DFT results

Y₂Si₂O₇ (010)/InSb (110) junction by r2SCAN+rVV10 → W_sep 0.55 J/m2, minimum interfacial distance 2.17 Å, interface dipole Δ -1.88 eV